- MgYSb (#139): r2SCAN+rVV10 stiffness matrix element C11 111 GPa, stiffness matrix element C12 59.0 GPa, stiffness matrix element C13 31.2 GPa, stiffness matrix element C33 140 GPa, stiffness matrix element C44 30.9 GPa, stiffness matrix element C66 70.2 GPa
- TiTa2Ir (Ama2): r2SCAN meta-GGA Vzz(Ti) 2.02 ×10²¹ V/m², Ti-site field-gradient asymmetry parameter 0.40, modulus of the titanium nuclear quadrupole coupling e²Qq/h 12.1 MHz, max. NQR freq. (Ti) 2.54 MHz
- Zr2SiAs3 (P-4m2): r2SCAN meta-GGA ε2^inter(0.5 eV) 34, ε2^inter(0.75 eV) 26, ε2^inter(1 eV) 23, ε2^inter(1.25 eV) 20, ε2^inter(1.5 eV) 15, ε2^inter(2 eV) 18
- C₁₆H₈Cl₂N₆NiO₄ (#2): r2SCAN+rVV10 B/G 2.12, longitudinal elastic wave velocity (vl) 4.91 km s⁻¹, transverse speed of sound 2.64 km s⁻¹, Debye sound velocity vD 2.95 km s⁻¹, θ_Debye 407 K, minimum phonon thermal conductivity 1.2 W/m·K
- GaAu₂LaSi (100) (#129), 6.5 Å film: r2SCAN meta-GGA (remark: doubtful) average DOS within approximately ±0.2 eV of the Fermi level 0.385 states/eV per atom
- BiIO₇S (#14): r2SCAN meta-GGA bulk modulus K 50 GPa
- CoAs (Pnma): DFT (PBEsol) Wulff-shape surface energy Σγ_hkl A_hkl/ΣA_hkl 1.20 J m⁻², area fraction of the dominant facet family in the Wulff shape 35 %, flatness of the equilibrium crystal habit 1.1, elongation of the equilibrium crystal shape 1, ECS sphericity 0.93, formation energy of a 5 nm nanoparticle -0.241 eV per atom
- SrCu2O2 (I41/amd), +0.8% uniaxial strain along [110]: r2SCAN meta-GGA E_strained − E_unstrained 0.172 meV atom⁻¹, σ (uniaxial, tension positive) 0.467 GPa
- K2Cm2Ti3O10 (I4/mmm): r2SCAN shifted to the HSE06 gap RI (long-wavelength limit) 2.14, high-frequency relative permittivity 4.56, index of refraction n for 589 nm light 2.20, optical birefringence (λ → ∞) 0.045, Δn at 589 nm 0.042, Abbe no. 26
- AlCu₅Y (#62): r2SCAN meta-GGA Vzz(Y) 1.18 ×10²¹ V/m², Y-site field-gradient asymmetry parameter 0.18, Vzz(Al) -1.13 ×10²¹ V/m², Al-site field-gradient asymmetry parameter 0.69, modulus of the aluminum nuclear quadrupole coupling e²Qq/h 4.01 MHz, max. NQR freq. (Al) 1.12 MHz
- In₂Pd₉Y (#123): r2SCAN meta-GGA ε2^inter(3 eV) 12, ε2^inter(5 eV) 6.7
- Cd2AlNO2 (Cmc21): r2SCAN+D3(BJ) (remark: doubtful) ε∞ (isotropic average) 4.843, polarization-averaged long-wavelength refractive index 2.201